rock-salt lanthanum phosphide (Fm-3m, No. 225) by HSE06 -> volume of the unit cell (Z = 4) 221.2 Å³
L12 MnPt3 (Pm-3m) by PBEsol -> volume of the unit cell (4 atoms) 58.28 Å³
Mg2Pd2Si (C2/c) by r2SCAN -> volume of the unit cell 335.0 Å³, number of formula units Z 4
Sc<sub>3</sub>Ru<sub>2</sub>In<sub>3</sub> (P-62m, No. 189) by PBEsol -> volume of the unit cell 153.4 Å³, number of formula units Z 1
LaTaO<sub>2</sub>Te<sub>2</sub> (R-3m, No. 166) by SevenNet-l3i5 (machine-learned potential) -> volume of the unit cell (hexagonal axes) 374.3 Å³, number of formula units Z 3, volume per atom 20.79 Å³
Mg<sub>2</sub>Ta<sub>3</sub>O<sub>8</sub> (C2/m, No. 12) by MACE-MPA-0 (machine-learned potential) -> volume of the unit cell 307.8 Å³, number of atoms in the cell 26
Ca<sub>3</sub>RhGa<sub>2</sub> (Pnma, No. 62) by r2SCAN -> volume of the unit cell (24 atoms) 619.4 Å³
GeSi<sub>3</sub>O<sub>8</sub> (C2, No. 5) by PBE -> volume of the unit cell 333.0 Å³, number of formula units Z 2, volume per atom 13.88 Å³
Si<sub>9</sub>C (R3m, No. 160) by r2SCAN -> volume of the unit cell (hexagonal axes, 30 atoms) 546.4 Å³
Li<sub>4</sub>Zn<sub>4</sub>As<sub>3</sub>P (Cm, No. 8) by r2SCAN -> volume of the unit cell 388.2 Å³, number of formula units Z 2, volume per atom 16.18 Å³
RhCoRu<sub>2</sub>Ni<sub>2</sub> (Cm, No. 8) by PBEsol -> volume of the unit cell 287.8 Å³, number of atoms in the cell 24
vacancy-ordered double perovskite cesium hexachlorotitanate by AM05 -> volume of the unit cell (Z = 4) 1160 Å³
WAs (Pnma, No. 62) by PBEsol -> volume of the unit cell 128.0 Å³, number of formula units Z 4
Ta<sub>3</sub>NbO<sub>5</sub> (Cm, No. 8) by r2SCAN -> volume of the unit cell 212.5 Å³, number of atoms in the cell 18
LiZnPSe4 (I-4) by rSCAN -> volume of the unit cell (Z = 2) 347.9 Å³, volume per atom 24.85 Å³
orthorhombic calcium hydride by PBE0 -> volume of the unit cell 142.1 Å³, number of formula units Z 4, volume per atom 11.84 Å³
ScTiP (P4/nmm) by MS-PBEl -> volume of the unit cell 101.1 Å³, number of formula units Z 2, volume per atom 16.85 Å³
chalcopyrite silver aluminum selenide by B1WC -> volume of the unit cell (16 atoms) 382.8 Å³, volume per atom 23.92 Å³
ScTiIr (P-62m) by r2SCAN -> volume of the unit cell (9 atoms) 162.8 Å³
TlTa<sub>2</sub>Se<sub>4</sub> (P3m1, No. 156) by vdW-DF-cx -> volume of the unit cell 159.4 Å³, number of formula units Z 1
Sc<sub>2</sub>Ru<sub>4</sub>GaIn (P4/mmm, No. 123) by r2SCAN -> volume of the unit cell (8 atoms) 125.4 Å³
PtPdSi (I-4m2, No. 119) by PBEsol -> volume of the unit cell (Z = 2) 91.43 Å³
MoAl (Pmma, No. 51) by PBEsol -> volume of the unit cell 59.90 Å³, number of atoms in the cell 4
CsPbCl<sub>3</sub> (cesium lead chloride) (I4/mcm, No. 140) by PET-OMAD-S (machine-learned potential) -> volume of the unit cell (Z = 4) 687.1 Å³
Co<sub>2</sub>AlSi<sub>2</sub> (P-3m1, No. 164) by PBE -> volume of the unit cell 62.31 Å³, number of formula units Z 1
Mg<sub>4</sub>Cu<sub>3</sub> (P6/mmm, No. 191) by r2SCAN -> volume of the unit cell 114.8 Å³, number of formula units Z 1, volume per atom 16.40 Å³
YAuBi<sub>2</sub> (P4/nmm, No. 129) by r2SCAN+rVV10 -> volume of the unit cell 205.1 Å³, number of atoms in the cell 8, volume per atom 25.64 Å³
SrAgO2 (P4/mmm) by optPBE-vdW -> volume of the unit cell 61.42 Å³, number of atoms in the cell 4
Fe2Ni7 (P-62m) by r2SCAN -> volume of the unit cell (Z = 1) 97.74 Å³, volume per atom 10.86 Å³
Cs<sub>6</sub>PdAu<sub>4</sub>H<sub>18</sub> (I4/mmm, No. 139) by r2SCAN+rVV10 -> volume of the unit cell 1061 Å³, number of formula units Z 2, volume per atom 18.29 Å³
Mg<sub>2</sub>AgAu (Fm-3m, No. 225) by r2SCAN -> volume of the unit cell 282.4 Å³, number of formula units Z 4
Er<sub>2</sub>RhSi<sub>3</sub> (Fmmm, No. 69) by r2SCAN+rVV10 -> volume of the unit cell 1772 Å³, number of formula units Z 16, volume per atom 18.46 Å³